Simulation summary

Ba2Cu3BiO6 [P4/mmm, tetragonal], neutral copper vacancy (V_Cu) (10-fold site), 48-atom supercell, elemental reference states by r2SCAN+SOC (remark: doubtful: it includes the strain energy of another functional's geometry) -> formation energy 1.93 eV
PbHg3S2Se2 [Pmm2, orthorhombic], ordered, space group Amm2 by PET-OMAD-S (machine-learned potential) -> maximum zone-centre phonon frequency ω_max of the modelled cell 242.5 cm^-1, total-energy difference E − E(ordered Fmm2) 6.162 meV per atom
MnSi2Te4 [R-3m, rhombohedral] by r2SCAN+rVV10 -> E_exf 20.8 meV/Å²
MgTiIrGa [F-43m] by DFT-r2SCAN -> 3d orbital population per Ti atom (occupied states) 3.0, Ti 3d-band center vs. EF (occupied states) -2.10 eV, 5d orbital population per Ir atom (occupied states) 8.2, Ir 5d-band center vs. EF (occupied states) -3.07 eV, 4s orbital population per Ga atom (occupied states) 1.3, Ga 4s-band center vs. EF (occupied states) -7.35 eV
CH7P7O4 [Pc] by r2SCAN+D3(BJ) -> computed band gap 1.35 eV
RbMgMnCl6 [C2, monoclinic] by r2SCAN+U+rVV10 -> magnetic moment 0.44 μB per atom
Li7TaO6 [R3] by DFT-r2SCAN (remark: without LO-TO splitting) -> highest-frequency Γ mode without LO–TO splitting 757 cm^-1
Al2TeS4 [C2/m, monoclinic] by PET-MAD-S 1.6+D3(BJ) (machine-learned potential) -> formation enthalpy -0.91 eV per atom
glassy As49Ge19S32 by r2SCAN+rVV10 (remark: a learned potential made the glass) -> cv (harmonic, 500 K) 0.398 J g⁻¹ K⁻¹, cv (harmonic, 600 K) 0.401 J g⁻¹ K⁻¹
C10H18CdN4O8 [C2/m, monoclinic] by r2SCAN+rVV10 -> hull distance 132 meV per atom, E_coh 4.53 eV per atom, crystal density 2.00 g cm⁻³
Hf2WCr3 [R-3m, rhombohedral] by DFT-r2SCAN -> total spin magnetization with SOC 0.10 μB per formula unit
Cu2ZnHfTe4 [P-42m, tetragonal] by r2SCAN+rVV10 -> modulus of rigidity (G) 23 GPa, E-modulus 57 GPa
CsKNaP [P-3m1, trigonal] by PBEsol+D3(BJ) (remark: doubtful: it includes the strain energy of another functional's geometry) -> formation enthalpy -0.32 eV per atom
ordered Mo1.5W0.5N [Pmm2, orthorhombic], under uniaxial strain of +2% in the [001] direction by DFT-PBEsol -> volume per atom 11.9 A^3/atom
K4La3UTe8 [R-3m] by r2SCAN+rVV10 -> effective DOS Nv (T = 300 K) 7e+20 cm⁻³, E(VB) − E(VB−1) in the spin channel of the valence-band maximum 0.00 eV, absolute energy difference between the majority- and minority-spin VBMs 1.36 eV
SrPbP [P4/nmm, tetragonal] by DFT-HSE06 -> lowest Γ-point phonon frequency excluding acoustic modes (imaginary reported as negative) 41.93 cm^-1
Pb2O(SeO4) [C2/m] by r2SCAN shifted to the HSE06 gap -> static index of refraction (electronic only) 2.02, electronic dielectric constant 4.08, n(589 nm) 2.07, optical birefringence (λ → ∞) 0.065, birefringence (λ = 589 nm) 0.072, Abbe number 27
Ba2IrO3 [Immm, orthorhombic] by DFT-r2SCAN -> λe-ph 0.08, proportion of the total e-ph coupling strength λ carried by the three lowest-lying branches 11 %, Tc 0.00 K, Tc (anisotropic) 0.00 K, renormalized Sommerfeld coefficient γ0(1 + λep) 4.1 mJ/(K² mol of formula units), Fermi-level density of states g(EF) summed over spin 0.27 per eV per atom
ordered AlAs0.4P0.6 [R3m, rhombohedral], (0001) biaxial strain, ε = +0.75% by r2SCAN+D4 -> E_strained − E_unstrained 1.418 meV per atom, mean in-plane stress σ∥ (positive = tensile) 1.408 GPa
CsBi2Br7 [P-1, triclinic] by r2SCAN+rVV10 -> incompressibility 16 GPa
PdSe [P42/mbc, tetragonal], selenium self-interstitial (Se_i) by r2SCAN with HSE06 band edges (remark: further charges may be stable) -> ε(+4/+3) − Ev 0.10 eV, Ec − ε(+4/+3) 0.81 eV, ε(+3/+2) − Ev 0.36 eV, Ec − ε(+3/+2) 0.56 eV, ε(+2/+1) − Ev 0.65 eV, Ec − ε(+2/+1) 0.27 eV
Ge2S3 [Pnma, orthorhombic] by r2SCAN+rVV10 -> hole effective mass along a 0.41 m_e, hole eff. mass (c direction) 1.0 m_e, hole effective mass along b 1.2 m_e
CaAl2Ge2O8 [P-3, trigonal], T = 600 K by DFT-r2SCAN -> lattice contribution to the thermal conductivity 3.1 W/m-K, lattice contribution to thermal conductivity in the isotopically pure limit 3.1 W/m-K, lattice thermal conductivity of a polycrystal with 100 nm grains 2.5 W/m-K, thermal diffusivity α (lattice only) 1.2 mm²/s, isochoric volumetric heat capacity 2.70 MJ/(m³ K), anharmonic phonon linewidth as a percentage of phonon frequency (weighted by heat capacity) 4.3
Mg4P6Sb12S [I-43m, cubic] by DFT-PBEsol -> density of states within about 0.4 eV of the Fermi energy 0.446 states/eV per atom